Computed values

PBE+U predicts that GdMo<sub>2</sub>Os<sub>4</sub>Fe<sub>6</sub> (Immm, No. 71) (remark: another spin order may be lower) has a net magnetic moment of 6.33 μB per formula unit. DFT (r2SCAN) gives NaRhSb (P4/nmm, No. 129) a net magnetic moment of 0.00 μB per formula unit. DFT-PBEsol gives NbFe<sub>6</sub>Ge<sub>4</sub>Si<sub>2</sub> (P6/mmm, No. 191) (remark: doubtful) a magnetic moment per formula unit of 0.00 μB. DFT (LDA) gives BiCrTe2 (R-3m) a total spin moment of 0.00 μB/formula unit. DFT (r2SCAN) gives Ti<sub>3</sub>InO (Pm-3m, No. 221) a total spin moment of 3.09 μB/formula unit. DFT-PBE predicts that Lu<sub>2</sub>Fe<sub>8</sub>Si (Amm2, No. 38) (remark: another spin order may be lower) has a net magnetisation of 15.19 μB per formula unit. DFT (r2SCAN) gives Li<sub>3</sub>Fe<sub>3</sub>Te<sub>2</sub>O<sub>12</sub> (P2, No. 3) a total spin moment of 5.0 μB per formula unit. DFT (r2SCAN) gives MgZn3S4 (P-43m) a magnetic moment per formula unit of 0.00 μB. WC predicts that Fe<sub>3</sub>Te<sub>4</sub> (C2/m, No. 12) (remark: not the ground state) has a magnetic moment per formula unit of 3.57 μB. optB86b-vdW+SOC gives BaCo<sub>2</sub>Si (P6<sub>3</sub>/mmc, No. 194) (remark: another spin order may be lower) a net moment of 1.42 μB/formula unit. hybrid DFT (HSE06) gives Zn2PtO4 (Imma) a magnetic moment of 0.00 μB/formula unit. DFT (r2SCAN) gives Cu<sub>2</sub>ZnAlF<sub>7</sub> (Imma, No. 74) a total spin moment of 0.00 μB per formula unit.